DFT results

Cr₃FeIr₁₂ (#123) by r²SCAN → saturation magnetization 0.026 T, electron spin polarisation at εF 22 %